Computed values

Task: estimate the r²SCAN result for Sr$_2$Ag$_2$In [#127].
Answer: volume of the conventional unit cell 288.5 Å³ and number of formula units Z 2

Task: estimate the r2SCANh result for double perovskite Ba2MgWO6 [Fm-3m].
Answer: cell volume 531.2 Å³ and number of atoms in the cell 40

Task: estimate the r²SCAN result for ScRhPdCd [#216].
Answer: volume of the unit cell (16 atoms) 266.6 Å³

Task: estimate the RPBE result for gold [#225].
Answer: cell volume V 73.96 Å³, number of atoms in the cell 4 and volume per atom 18.49 Å³

Task: estimate the GGA-PBEsol result for VRu$_5$ [#65].
Answer: conventional cell volume (Z = 2) 159.9 Å³

Task: estimate the GGA-PBEsol result for AuCuSb$_2$ [#164].
Answer: volume of the conventional unit cell 83.53 Å³ and number of formula units Z 1

Q: What does r2SCAN+D4 give for hexagonal molybdenum(IV) telluride?
A: The volume of the conventional unit cell is 155.3 Å³ and the number of formula units Z is 2.

Q: What does GGA-PBEsol give for NaFeS$_2$ [#12] (remark: not the ground state; doubtful)?
A: The unit cell volume is 293.3 Å³ and the number of atoms in the cell is 16.

Q: What does r2SCAN+rVV10 give for Cs3La2CeS6 [C2/m]?
A: The volume of the unit cell is 768.7 Å³ and the number of atoms in the cell is 24.

Task: estimate the r²SCAN result for zinc(II) sulfide [#194].
Answer: volume of the unit cell (Z = 2) 65.65 Å³

Task: estimate the GGA-PBE result for Ge$_2$N$_2$O [#36].
Answer: unit-cell volume 287.6 Å³ and number of formula units Z 4

Task: estimate the r²SCAN result for AgPt2Te3 [P-3m1].
Answer: unit cell volume 295.0 Å³ and number of formula units Z 2

Q: What does GGA-PBEsol give for B2 RuAl [Pm-3m]?
A: The unit cell volume is 26.51 Å³, the number of formula units Z is 1 and the volume per atom is 13.26 Å³.

Q: What does GGA-PBEsol give for YScGe [#129]?
A: The volume of the unit cell (Z = 2) is 134.7 Å³.

Q: What does PET-OMat-S (machine-learned potential) give for TaMo [#65]?
A: The unit cell volume (4 atoms) is 67.65 Å³.

Q: What does r²SCAN give for rhodium aluminide [#10]?
A: The conventional cell volume (Z = 3) is 82.58 Å³.

Task: estimate the GGA-PBEsol result for LaRhAuGa$_2$ [#129].
Answer: volume of the unit cell (Z = 2) 193.9 Å³ and volume per atom 19.39 Å³

Task: estimate the HSE result for NaLiV$_2$S$_4$ [#164].
Answer: cell volume V 120.3 Å³ and number of formula units Z 1

Q: What does GGA-PBE give for Sc$_3$Ti$_3$Al$_2$Ge$_2$ [#99]?
A: The cell volume V (Z = 2) is 366.0 Å³.

Task: estimate the r²SCAN result for strontium orthoplumbate [#55].
Answer: unit cell volume (Z = 2) 220.8 Å³

Q: What does LAK give for RuNi [#166]?
A: The unit cell volume (hexagonal axes) is 76.42 Å³ and the number of formula units Z is 3.

Q: What does PET-OMat-S (machine-learned potential) give for Sn$_2$PbCdTe$_4$ [#65]?
A: The unit cell volume (16 atoms) is 519.1 Å³ and the volume per atom is 32.44 Å³.

Q: What does r²SCAN give for ZrW4Mo5 [P4/mmm]?
A: The cell volume is 162.8 Å³, the number of formula units Z is 1 and the volume per atom is 16.28 Å³.

Q: What does CHGNet 0.3.0 (machine-learned potential) give for InTiF$_4$ [#215]?
A: The cell volume is 156.9 Å³ and the number of atoms in the cell is 6.